Computed values

[r2SCAN] BaPbTc₂O₆ [Pmc2₁, #26]: cell volume V (20 atoms) = 258.2 Å³, volume per atom = 12.91 Å³
[r2SCAN+rVV10] brownmillerite Sr₂ScGaO₅: volume of the unit cell = 505.1 Å³, number of atoms in the cell = 36
[LDA] Ta₂VN₃ [P6̄, #174]: unit-cell volume (6 atoms) = 62.04 Å³, volume per atom = 10.34 Å³
[rVV10] orthorhombic PdS₂ [Pbca, #61]: volume of the unit cell = 237.8 Å³, number of atoms in the cell = 12
[r2SCAN] Sc₇Ge₂Te₂ [Imm2, #44]: volume of the conventional unit cell (Z = 2) = 494.5 Å³, volume per atom = 22.48 Å³
[r2SCAN] Sr₂TaP₂ [P4̄2₁m, #113]: cell volume (80 atoms) = 2007 Å³, volume per atom = 25.09 Å³
[PBEsol] Rb₂LiAlF₆ [Fm3̄m, #225]: unit-cell volume (40 atoms) = 525.2 Å³
[rev-vdW-DF2] Zr₂N₂AtI [C2/c, #15]: conventional cell volume (Z = 4) = 596.5 Å³, volume per atom = 24.86 Å³
[r2SCAN+SOC] Tl2Ga3P3S3 [Pm]: volume of the unit cell (11 atoms) = 259.5 Å³
[PBEsol] Ba₂N₂Br [C2/c, #15]: unit cell volume (Z = 4) = 478.0 Å³
[r2SCAN] TaPt2 [Immm]: unit cell volume = 94.74 Å³, number of atoms in the cell = 6, volume per atom = 15.79 Å³
[r2SCAN] LaAcTi₂O₆ [R32, #155]: conventional cell volume (hexagonal axes) = 379.2 Å³, number of formula units Z = 3
[LDA] YTi2Ga4 [I4/mmm]: unit cell volume (Z = 2) = 233.4 Å³, volume per atom = 16.67 Å³
[r2SCAN] LuHO [P4/nmm]: cell volume (Z = 2) = 76.08 Å³
[r2SCAN+rVV10] CsCaICl2 [P4/mmm]: unit cell volume (5 atoms) = 179.4 Å³
[r2SCANh] CuScS₂ [P3m1, #156]: volume of the unit cell = 72.72 Å³, number of atoms in the cell = 4